Simulation summary

## CrGa₂O₄ (space group Fd3̄m)
revPBE results
remark: not the ground state
total spin moment per formula unit: 0.00 μB

## Ti₆ZnAl₂ (space group C2/m)
r²SCAN results
total spin moment per formula unit: 0.00 μB

## tetragonal magnesium orthotitanate
r²SCANh results
total spin moment per formula unit: 0.00 μB

## LiZn₂BS₄ (space group Pna2₁)
HSE06 results
total spin moment per formula unit: 0.00 μB

## NiInF₆ (space group P2/c)
r²SCAN+U results
remark: the magnetic order is undecided
total spin moment per formula unit: 0.00 μB

## MgGaVS₃Se (space group Cm)
AM05 results
remark: another spin order may be lower
total spin moment per formula unit: 2.00 μB

## Fe₃TlTe₃ (space group P6₃/m)
LDA results
total spin moment per formula unit: 6.07 μB

## MgPb₅ (space group I4/mcm)
r²SCAN results
total spin moment per formula unit: 0.00 μB

## La₈Sc₇RhO₂₄ (space group P1̄)
HSE06 results
total spin moment per formula unit: 0.00 μB

## Sc2AlSi2 (space group P4/mbm)
r²SCAN results
total spin moment per formula unit: 0.00 μB

## Ag₃SbS₄ (space group Pmn2₁)
r²SCAN results
total spin moment per formula unit: 0.00 μB

## trimanganese silicide (space group Fm3̄m)
revTPSS results
total spin moment per formula unit: 1.01 μB

## Pb3SnTe4 (space group P4/mmm)
r²SCAN results
total spin moment per formula unit: 0.00 μB

## Mn₃Co (space group P4/mmm)
PBEsol results
remark: doubtful
total spin moment per formula unit: 5.71 μB

## IrCo2Al3 (space group P4/mmm)
PBEsol+SOC results
total spin moment per formula unit: 0.29 μB

## Dy2Ti2O7 (space group Fd-3m)
r²SCAN0 results
remark: 4f moments left out
total spin moment per formula unit: 0.00 μB